[PET-OMat-S (machine-learned potential)] tetragonal Hf3Zn2Sn (P4/mmm): softest optical mode frequency at q = 0 (negative if unstable) = 48.15 1/cm
[dielectric-dependent PBE0] amorphous Nb2O5 on Si (remark: a learned potential made the glass; this method failed its lab check): calculated electronic band gap of the insulating layer = 5.268 eV
[DFT-r2SCAN] orthorhombic ScCo2Mg (Cmcm): maximum zone-centre phonon frequency ω_max of the modelled cell = 336.0 1/cm, Voigt-Reuss-Hill Poisson ratio ν_VRH = 0.270, polycrystalline longitudinal sound velocity = 6.027 km/s, transverse wave speed c_T in a polycrystalline solid = 3.385 km/s, θ_D from the mean sound velocity = 464.5 K
[DFT-HSE06] trigonal LaSn2 (P-3m1), at the lattice parameters of SrSn2: calculated VBM–CBM gap = 0.0 eV
[r²SCAN+rVV10 and r²SCAN] zinc blende MgSe (F-43m): position of the strongest Raman peak = 277 1/cm, percent area of the most intense Raman band = 100, Raman efficiency (strongest line) = 30 ×10⁻⁹ per cm per sr, total Raman efficiency S_tot = 30 ×10⁻⁹ per cm per sr, orientationally averaged clamped-ion permittivity = 4.24 [lab value: MgSe (rock-salt, Fm-3m): electronic permittivity 5.95]
[DFT-r2SCAN] cubic LiYRhAs (F-43m): hole effective mass m_h* harmonically averaged over directions = 0.218 m0
[DFT-HSE06] orthorhombic TiWCoCu (Pmmm), +2% [001] uniaxial strain, lateral dimensions fixed: softest optical mode frequency at q = 0 (negative if unstable) = 120.0 1/cm
[DFT-r2SCAN] rhombohedral Ag6SiF12 (R-3): bulk modulus K = 61 GPa
[DFT-r2SCAN] FeGa3 (P42/mnm), Mn substituting for Ga (3-fold site), 1 in 24 (remark: doubtful): total magnetic moment per cell = 6 Bohr magnetons, max. atomic spin moment m_s = 4.008 Bohr magnetons
[DFT-r2SCAN] AgBiIn4S8 (R3m): shear modulus μ = 19.5 GPa, modulus of elasticity = 53.3 GPa, transverse contraction ratio = 0.37, mass density = 5.11 g/cc, incompressibility K = 67.1 GPa, A_U = 1.2
[HSE12s+SOC] Y2Pt2In (P4/mbm) (remark: doubtful): N(E) within ~0.2 eV of E_F = 0.442 states/eV per atom
[HSE06 with spin–orbit coupling] monoclinic NaBaBO3 (C2/m), free holes (remark: The holes are so heavy that they may hop rather than move in bands, which the calculation assumes): thermoelectric power (TEP) at room temperature with doping of 1e+18 per cubic centimetre = 717 μV K⁻¹, thermoelectric power (TEP) at room temperature with doping of 1e+19 per cubic centimetre = 519 μV K⁻¹, thermoelectric power (TEP) at room temperature with doping of 1e+20 per cubic centimetre = 323 μV K⁻¹, thermoelectric power (TEP) at room temperature with doping of 1e+21 per cubic centimetre = 144 μV K⁻¹
[r²SCAN+rVV10 with HSE06 band edges] trigonal CaBr2·6H2O (P321), selenium-on-bromine substitution: E_ZPL (electron capture, initial charge 0) = 3.13 eV, structural relaxation energy after a defect of charge 0 captures an electron = 1.22 eV, mean phonon energy E_ph for capture of an electron by the 0 charge state = 123 meV, classical energy barrier to non-radiative electron capture by the defect in charge state 0 = 0.75 eV, vertical emission energy for radiative electron capture by the 0 state = 1.91 eV, 300 K emission peak width (FWHM) for capture of a CBM electron by the 0 charge state = 0.92 eV
[r²SCAN+SOC] monoclinic Ca3Cd2Sb4 (C2/m) (remark: doubtful: it includes the strain energy of another functional's geometry): E_form = -0.8 eV per atom
[r²SCAN with spin–orbit coupling] orthorhombic NaMgF3 (Cmcm): spin splitting of the valence band = 0.00 meV, valence-band spin-splitting coefficient α = 0.00 eV Å, spin-orbit-induced spin splitting in the conduction band = 0.00 meV, spin-splitting strength α in the conduction band = 0.00 eV Å
[DFT-r2SCAN] hexagonal Ni3ZnSi2 (P6/mmm), neutral silicon vacancy, cell size N_atoms = 36: average displacement of first-nearest-neighbor atoms away from the defect site = -0.018 Å, largest displacement magnitude among host-lattice atoms = 0.064 Å